DFT results

Within r2SCAN meta-GGA, Al3Pt4PdSr2 (P-4m2) is found to have a formation energy relative to the convex hull of 96 meV atom⁻¹, a cohesive energy of 5.06 eV per atom, a N(E_F) of 0.47 per eV per atom, a Sommerfeld constant without mass enhancement of 11.1 mJ/(mol K²), a crystallographic density D_x of 9.72 g/cc and an energy of formation including the spin-orbit interaction of -0.916 eV per atom.
Within r2SCAN meta-GGA, Mo2V9 (C2/m) is found to have a formation energy relative to the convex hull of 10 meV atom⁻¹, a cohesive energy of 4.90 eV per atom, a N(E_F) of 1.28 per eV per atom, a Sommerfeld constant without mass enhancement of 33.2 mJ/(mol K²) and a crystallographic density D_x of 7.19 g/cc.
Within r2SCAN meta-GGA, Zn2Au4MgCa (R-3m) is found to have a formation energy relative to the convex hull of 69 meV atom⁻¹, a cohesive energy of 3.04 eV per atom, a N(E_F) of 0.31 per eV per atom, a Sommerfeld constant without mass enhancement of 5.92 mJ/(mol K²), a crystallographic density D_x of 10.95 g/cc and an energy of formation including the spin-orbit interaction of -0.486 eV per atom.
In3Ag2RhLa3 (P-62m) was studied in r2SCAN meta-GGA, where its formation energy relative to the convex hull equals 39 meV atom⁻¹, its cohesive energy equals 3.95 eV per atom, its N(E_F) equals 0.83 per eV per atom, its Sommerfeld constant without mass enhancement equals 17.55 mJ/(mol K²) and its crystallographic density D_x equals 7.93 g/cc.
Pt2TaSc (Amm2) was studied in r2SCAN meta-GGA, where its formation energy relative to the convex hull equals 64 meV atom⁻¹, its cohesive energy equals 6.78 eV per atom, its N(E_F) equals 0.63 per eV per atom, its Sommerfeld constant without mass enhancement equals 6.00 mJ/(mol K²), its crystallographic density D_x equals 14.9 g/cc and its energy of formation including the spin-orbit interaction equals -0.935 eV per atom.
Within r2SCAN meta-GGA, Ni2CoTi3 (P-3m1) is found to have a formation energy relative to the convex hull of 59 meV atom⁻¹, a cohesive energy of 5.03 eV per atom, a N(E_F) of 1.01 per eV per atom, a Sommerfeld constant without mass enhancement of 14.34 mJ/(mol K²) and a crystallographic density D_x of 6.59 g/cc.
Y3AgGa3 (C2/m) was studied in r2SCAN meta-GGA, where its formation energy relative to the convex hull equals 19 meV atom⁻¹, its cohesive energy equals 4.06 eV per atom, its N(E_F) equals 0.49 per eV per atom, its Sommerfeld constant without mass enhancement equals 8.12 mJ/(mol K²) and its crystallographic density D_x equals 6.11 g/cc.
Ti4AgS8 (R-3m) was studied in r2SCAN meta-GGA, where its formation energy relative to the convex hull equals 24 meV atom⁻¹, its cohesive energy equals 4.84 eV per atom, its N(E_F) equals 0.48 per eV per atom, its Sommerfeld constant without mass enhancement equals 14.6 mJ/(mol K²) and its crystallographic density D_x equals 3.45 g/cc.
Fe3MnHf4 (P4/mmm) was studied in r2SCAN meta-GGA, where its formation energy relative to the convex hull equals 80 meV atom⁻¹, its cohesive energy equals 5.43 eV per atom, its N(E_F) equals 0.56 per eV per atom, its Sommerfeld constant without mass enhancement equals 10.64 mJ/(mol K²), its crystallographic density D_x equals 12.26 g/cc and its energy of formation including the spin-orbit interaction equals -0.113 eV per atom.
Ni6Ca3As5 (Pmmn) was studied in r2SCAN meta-GGA, where its formation energy relative to the convex hull equals 13 meV atom⁻¹, its cohesive energy equals 4.18 eV per atom, its N(E_F) equals 0.65 per eV per atom, its Sommerfeld constant without mass enhancement equals 21.6 mJ/(mol K²) and its crystallographic density D_x equals 6.21 g/cc.
RhLa4PS2 (P2/m) was studied in r²SCAN+rVV10, where its formation energy relative to the convex hull equals 98 meV atom⁻¹, its cohesive energy equals 5.87 eV per atom, its N(E_F) equals 0.76 per eV per atom, its Sommerfeld constant without mass enhancement equals 14.40 mJ/(mol K²) and its crystallographic density D_x equals 5.94 g/cc.
Within r2SCAN meta-GGA, GaAg2Ba5 (I4/mcm) is found to have a formation energy relative to the convex hull of 23 meV atom⁻¹, a cohesive energy of 2.58 eV per atom, a N(E_F) of 0.77 per eV per atom, a Sommerfeld constant without mass enhancement of 14.48 mJ/(mol K²) and a crystallographic density D_x of 4.98 g/cc.
Ni4SrGe4 (I4/m) was studied in r2SCAN meta-GGA, where its formation energy relative to the convex hull equals 92 meV atom⁻¹, its cohesive energy equals 4.31 eV per atom, its N(E_F) equals 0.16 per eV per atom, its Sommerfeld constant without mass enhancement equals 3.42 mJ/(mol K²) and its crystallographic density D_x equals 6.84 g/cc.
Within r2SCAN meta-GGA, Cu9Ag (Cmmm) is found to have a formation energy relative to the convex hull of 45 meV atom⁻¹, a cohesive energy of 3.75 eV per atom, a N(E_F) of 0.28 per eV per atom, a Sommerfeld constant without mass enhancement of 6.5 mJ/(mol K²) and a crystallographic density D_x of 9.38 g/cc.
Within r2SCAN meta-GGA, LaRhZnGe2 (I-4m2) is found to have a formation energy relative to the convex hull of 38 meV atom⁻¹, a cohesive energy of 4.45 eV per atom, a N(E_F) of 0.46 per eV per atom, a Sommerfeld constant without mass enhancement of 5.40 mJ/(mol K²) and a crystallographic density D_x of 7.93 g/cc.
Zr2Ir3Al9 (Cmcm) was studied in r2SCAN meta-GGA, where its formation energy relative to the convex hull equals 0.0 meV atom⁻¹, its cohesive energy equals 5.55 eV per atom, its N(E_F) equals 0.10 per eV per atom, its Sommerfeld constant without mass enhancement equals 3.5 mJ/(mol K²), its crystallographic density D_x equals 7.54 g/cc and its energy of formation including the spin-orbit interaction equals -0.888 eV per atom.